Calculated properties

- Zr$_2$As$_5$ in Cmcm, no. 63: r2SCAN+rVV10 N_4d(E$_F$) of Zr in states/(eV·Zr atom) 0.40, N_4s(E$_F$) of As in states/(eV·As atom) 0.036, N_4p(E$_F$) of As in states/(eV·As atom) 0.29
- Li$_4$Ag$_3$Se in Cmcm, no. 63: r²SCAN modulus of elasticity in shear 24 GPa, tensile modulus 61 GPa
- Mg$_2$ZrO$_4$ in C2/m, no. 12, T = 300 K: r²SCAN κ$_{ph}$ ∥ a 9.1 W/(m K), b-direction phonon thermal conductivity k$_{ph}$ 17 W/(m K), lattice part of the thermal conductivity along c 13 W/(m K)
- Ru$_3$InSi$_2$ in P4/mmm, no. 123: GGA-PBEsol lowest optical phonon frequency at Γ (imaginary shown as negative) 15.43 cm-1
- Mo$_3$VS$_7$Te in Pm, no. 6: HSE06+D3(BJ) density of states within about 0.4 eV of the Fermi energy 0.218 states/eV per atom
- 2H-tungsten(IV) selenide: HSE calculated smallest direct gap 1.94 eV, calculated E$_g$ (with SOC) 1.41 eV [observed: smallest direct gap = 1.73 eV (2H), band gap = 1.2 eV (indirect)]
- zinc-blende BeSe in F-43m: r²SCAN (remark: signs depend on the cell's orientation) SHG coefficient d$_{14}$ 3.49 pm/V
- C6H11NO4 in C2: r2SCAN+rVV10 conduction-band effective mass along b 3.0 m_0, CB effective mass m$_e$* at 24° from the a* direction 3.1 m_0, effective electron mass at 5° to the [10$\bar{1}$] direction 6.4 m_0
- Ba4MgSn3O12 in Im-3m: r²SCAN N(E$_F$) 0.51 per eV per atom
- PbCN2 in Pnma, sheet, 1 layer: rev-vdW-DF2 cleavage energy E$_{cl}$ 0.36 J/m^2
- orthorhombic PdU2S4 in Fdd2, (0 1 1) face, S termination above Pd, from the bulk band edges: r²SCAN surface ionization potential (IP) 5.00 eV
- Rb$_2$SeCl$_4$ in I4/mmm, no. 139: HSE calculated band gap E$_g$ 3.37 eV
- tetragonal Nb$_3$Si$_2$(100)/trigonal BaMg$_2$P$_2$(10$\bar{1}$1) interface: r2SCAN+rVV10 shortest interatomic distance across the interface 2.45 Å, dipole potential step across the interface 1.20 eV
- InGa$_2$Ge$_3$ in Amm2, no. 38: r²SCAN total magnetic moment per atom 0.00 μB/atom
- Rb$_2$InGaAs$_2$H$_2$ in P3m1, no. 156, periodic 1/1 multilayer: GGA-PBEsol mean atomic volume 24.3 Å³/atom
- Hg$_2$ZnS$_3$ in Cc, no. 9, wavelength: 355, thickness: 2000, diameter: 50, bias: 3, gap: HSE06, bands: semilocal: HSE06, with r2SCAN's spin-orbit correction calculated absorber energy bandgap (E$_g$) in the photodiode 1.18 eV